Calculated properties

At the r2SCAN level, Ti2RuS4 (space group C2/m) shows a C11 of 197 GPa, a C12 of 90.6 GPa, a C13 of 63.8 GPa, a C22 of 198 GPa, a C23 of 82.1 GPa and a C33 of 209 GPa.
At the r2SCAN level, Ni4Cu3 (space group I4/mmm) shows a C11 of 332 GPa, a C12 of 87.8 GPa, a C13 of 161 GPa, a C33 of 248 GPa, a C44 of 115 GPa and a C66 of 51.0 GPa.
At the r2SCAN+rVV10 level, Cs3Mg2Cl7 (space group I4/mmm) shows a C11 of 52.6 GPa, a C12 of 17.6 GPa, a C13 of 16.2 GPa, a C33 of 52.3 GPa, a C44 of 4.1 GPa and a C66 of 21.6 GPa.
At the r2SCAN level, Sr2Ca6IrAg (space group Fm-3m) shows a C11 of 48.0 GPa, a C12 of 11.1 GPa and a C44 of 9.1 GPa.
At the r2SCAN level, Sc4As2PS (space group P2/m) shows a C11 of 184 GPa, a C12 of 48.6 GPa, a C13 of 60.1 GPa, a C22 of 184 GPa, a C23 of 60.8 GPa and a C33 of 172 GPa.
According to r2SCAN, Sr2MnZrS5 (space group Cmc21) has a C11 of 112 GPa, a C12 of 27.1 GPa, a C13 of 25.5 GPa, a C22 of 77.5 GPa, a C23 of 33.9 GPa and a C33 of 50.8 GPa.
According to r2SCAN+rVV10, C4H7N8NaO3 (space group P-1) has a C45 of -0.3 GPa, a C46 of 1.5 GPa and a C56 of -0.3 GPa.
At the r2SCAN+rVV10 level, Cs2Y2Bi2S (space group I4/mmm) shows a C11 of 88.0 GPa, a C12 of 18.8 GPa, a C13 of 6.2 GPa, a C33 of 37.3 GPa, a C44 of 4.0 GPa and a C66 of 29.5 GPa.